Computed values

formula & space group & method & remark & result \\
\hline
LiSiBO4 & I-4, no. 82 & r2SCAN & - & cell volume 131.6 Å³; number of formula units Z 2 \\
TaW2Ru & F-43m, no. 216 & PET-OMat-S (machine-learned potential) & - & cell volume (16 atoms) 257.2 Å³; volume per atom 16.07 Å³ \\
CaS3 & Pmm2, no. 25 & optB86b-vdW & doubtful: the k-mesh, or the interpolation on it, may be too coarse & cell volume 85.15 Å³; number of formula units Z 1 \\
MnFeSe2I & I-42d & r2SCAN+rVV10 & - & cell volume 1089 Å³; number of atoms in the cell 40 \\
InGa2P2As & I-4m2, no. 119 & PET-OMAD-S (machine-learned potential) & - & cell volume (Z = 2) 272.1 Å³; volume per atom 22.67 Å³ \\
Ca2Pd2Ag & Immm, no. 71 & PBEsol & - & cell volume 212.2 Å³; number of atoms in the cell 10 \\
rock-salt KBr & Fm-3m & r2SCAN+rVV10 & - & cell volume 279.8 Å³; number of atoms in the cell 8 \\
LaCo2As2 & I4/mmm, no. 139 & PBEsol & - & cell volume (Z = 2) 166.9 Å³ \\
Tl3TaS4 & I-43m, no. 217 & PBEsol & - & cell volume 437.9 Å³; number of formula units Z 2 \\
Cs2PuO3 & Cmc21, no. 36 & r2SCAN & - & cell volume 573.6 Å³; number of atoms in the cell 24 \\
NbNi2 & Immm, no. 71 & WC & - & cell volume 76.13 Å³; number of atoms in the cell 6; volume per atom 12.69 Å³ \\
CsHBr2 & I4/mcm, no. 140 & vdW-DF3-opt2 & - & cell volume (16 atoms) 533.3 Å³; volume per atom 33.33 Å³ \\
CrMn2Rh & P4/mmm & r2SCAN & - & cell volume 56.28 Å³; number of formula units Z 1 \\
Fe3Co5 & Pmm2, no. 25 & MEAM (force field) & - & cell volume 91.46 Å³; number of atoms in the cell 8; volume per atom 11.43 Å³ \\
Ta6PtAl & Pm-3, no. 200 & r2SCAN & - & cell volume 138.1 Å³; number of formula units Z 1 \\
Co2Au2Se5 & C2/m, no. 12 & r2SCAN+rVV10 & - & cell volume 744.5 Å³; number of formula units Z 4 \\
ordered CsBr0.75I0.25 & Cmmm, no. 65 & r2SCAN & - & cell volume (16 atoms) 823.3 Å³ \\
Li2FeSiO4 & Imma, no. 74 & r2SCAN+U & - & cell volume (32 atoms) 341.8 Å³ \\
RbSr3Ge2Ta2O12 & Pn-3m, no. 224 & r2SCAN & - & cell volume (40 atoms) 482.0 Å³ \\
IrNiCu2 & Pmm2 & r2SCAN & - & cell volume 48.20 Å³; number of atoms in the cell 4 \\
NiSiO3 & R-3, no. 148 & HSE06 & - & cell volume (hexagonal axes) 260.8 Å³; number of formula units Z 6 \\
TiCoNi2Al2 & P3m1, no. 156 & SevenNet-0 (machine-learned potential) & - & cell volume 73.41 Å³; number of atoms in the cell 6; volume per atom 12.24 Å³ \\
AlP2 & P6/mmm, no. 191 & r2SCAN & - & cell volume 46.73 Å³; number of atoms in the cell 3 \\
InSb-I & - & PBEsol, at 300 K with vibrations, on the crystal relaxed again in that & - & cell volume (8 atoms) 278.5 Å³; volume per atom 34.81 Å³ \\